Simulation summary

formula, space group, case, theory, remark, result
Mn₆S₄SeTe, "Cm, monoclinic", -, SOGGA, not the ground state, electronic DOS in a window of about ±0.4 eV centered on the Fermi energy 0.426 states/eV per atom; DOS spin polarization near E_F -59.94 %; maximum site-projected spin moment 4.396 Bohr magnetons
CuAg₇, "Cmmm, orthorhombic", "neutral silver vacancy defect (next to 12 Ag), periodic cell with 32 atoms", HSE06, doubtful, electronic DOS in a window of about ±0.4 eV centered on the Fermi energy 0.217 states/eV per atom
Ba3In2Se6, I4/mmm, -, PBEsol, -, electronic DOS in a window of about ±0.4 eV centered on the Fermi energy 0.223 states/eV per atom
In₅S₈, "I4̄m2, tetragonal", "substitutional cadmium on the indium site (4-fold site), site fraction 1/10", HSE06, -, electronic DOS in a window of about ±0.4 eV centered on the Fermi energy 0.746 states/eV per atom
MnGeSe4, C2/m, spins ferromagnetic, rVV10, -, electronic DOS in a window of about ±0.4 eV centered on the Fermi energy 0.453 states/eV per atom; DOS spin polarization near E_F -8.57 %; maximum site-projected spin moment 2.756 Bohr magnetons
Sn₄MnMg, "Fmmm, orthorhombic", "neutral manganese interstitial, periodic cell with 24 atoms", r2SCAN, -, electronic DOS in a window of about ±0.4 eV centered on the Fermi energy 0.449 states/eV per atom; DOS spin polarization near E_F -1.42 %; total spin moment m_s of the cell 3.617 Bohr magnetons; maximum site-projected spin moment 3.668 Bohr magnetons
SnTaSSe₃, -, 2D form, HISS, -, electronic DOS in a window of about ±0.4 eV centered on the Fermi energy 0.258 states/eV per atom
orthorhombic LaTiO3, Pnma, -, r2SCAN, -, electronic DOS in a window of about ±0.4 eV centered on the Fermi energy 0.477 states/eV per atom
CoIrSc₂, "Fm3̄m, cubic", -, AM05, -, electronic DOS in a window of about ±0.4 eV centered on the Fermi energy 0.439 states/eV per atom; DOS spin polarization near E_F 9.42 %; maximum site-projected spin moment 0.470 Bohr magnetons
TaTiC₂, "I4₁/amd, tetragonal", -, HSEsol, -, electronic DOS in a window of about ±0.4 eV centered on the Fermi energy 0.220 states/eV per atom
CoRhLa₆, "R3̄, rhombohedral", -, PBEsol, -, electronic DOS in a window of about ±0.4 eV centered on the Fermi energy 1.194 states/eV per atom
UGeTe, "I4/mmm, tetragonal", "substitutional niobium on the uranium site, 10% Nb substitution", LDA, -, electronic DOS in a window of about ±0.4 eV centered on the Fermi energy 1.983 states/eV per atom; DOS spin polarization near E_F 68.39 %; total spin moment m_s of the cell 16.12 Bohr magnetons; maximum site-projected spin moment 1.643 Bohr magnetons
Al₅Cu₂, "R3̄m, rhombohedral", "neutral aluminum-on-copper antisite, periodic cell with 49 atoms", PBEsol, -, electronic DOS in a window of about ±0.4 eV centered on the Fermi energy 0.353 states/eV per atom
BaAuAgGe2, I-4m2, "neutral Ge vacancy, 25-atom cell", r2SCAN, -, electronic DOS in a window of about ±0.4 eV centered on the Fermi energy 0.358 states/eV per atom
Pd₂YSiP, "I4mm, tetragonal", -, r2SCAN, -, electronic DOS in a window of about ±0.4 eV centered on the Fermi energy 0.356 states/eV per atom
AgPS, "Pnma, orthorhombic", under 4.5 GPa pressure, WC, -, electronic DOS in a window of about ±0.4 eV centered on the Fermi energy 0.069 states/eV per atom
ordered MgGa₄.₅Al₀.₅, "P4/mmm, tetragonal", -, optB88-vdW, -, electronic DOS in a window of about ±0.4 eV centered on the Fermi energy 0.380 states/eV per atom
Cu₃Pt₂, "Pm, monoclinic", "neutral nitrogen interstitial defect, periodic cell with 30 atoms", HSE06, -, electronic DOS in a window of about ±0.4 eV centered on the Fermi energy 0.341 states/eV per atom
Sn₂LaLi, "Cmcm, orthorhombic", -, vdW-DF-cx, -, electronic DOS in a window of about ±0.4 eV centered on the Fermi energy 0.305 states/eV per atom
Al₉Co₂Y₃, "Immm, orthorhombic", "neutral carbon interstitial defect, periodic cell with 28 atoms", HSE06, -, electronic DOS in a window of about ±0.4 eV centered on the Fermi energy 0.261 states/eV per atom
LaTi2FeO6, R3, -, r2SCAN, -, electronic DOS in a window of about ±0.4 eV centered on the Fermi energy 0.443 states/eV per atom; DOS spin polarization near E_F -86.90 %; maximum site-projected spin moment 3.517 Bohr magnetons
Ir₃NbY₂, "P6₃/mmc, hexagonal", -, r2SCAN, -, electronic DOS in a window of about ±0.4 eV centered on the Fermi energy 0.631 states/eV per atom
CoIrSb2O8, P-1, +0.75% biaxial strain in the (010) plane, r2SCAN, -, electronic DOS in a window of about ±0.4 eV centered on the Fermi energy 0.445 states/eV per atom; elastic strain energy 0.560 meV atom⁻¹; avg. in-plane stress (+ = tension) 1.259 GPa
Mg3Pt2Au, P4/mmm, -, rev-vdW-DF2, -, electronic DOS in a window of about ±0.4 eV centered on the Fermi energy 0.259 states/eV per atom